Computed values

When Tl3CdBi in P21/m is calculated with SevenNet-0 (machine-learned potential) (remark: doubtful: it relaxed to a cell whose proportions differ from the given one's by over 8%), the unit cell volume (Z = 2) is 306.8 Å³ and the volume per atom is 30.68 Å³.